1. Ag5 O4 Te1 (C2/m): r²SCAN states at the Fermi level per eV per atom of its element (Ag 4d) 0.026, states at the Fermi level per eV per atom of its element (Te 5s) 0.035, states at the Fermi level per eV per atom of its element (Te 5p) 0.005, states at the Fermi level per eV per atom of its element (O 2p) 0.031
2. Cu1 Pd2 Zn6 (P6/mmm): r²SCAN states at the Fermi level per eV per atom of its element (Pd 4d) 0.38, states at the Fermi level per eV per atom of its element (Cu 3d) 0.081, states at the Fermi level per eV per atom of its element (Zn 3d) 0.006
3. Al12 Rh1 Sc4 (Im-3m): r²SCAN states at the Fermi level per eV per atom of its element (Sc 3d) 0.53, states at the Fermi level per eV per atom of its element (Rh 4d) 0.16, states at the Fermi level per eV per atom of its element (Al 3p) 0.17
4. Sc7C2Cl10 (C2/m): r²SCAN states at the Fermi level per eV per atom of its element (Sc 3d) 0.56, states at the Fermi level per eV per atom of its element (C 2p) 0.026, states at the Fermi level per eV per atom of its element (Cl 3p) 0.023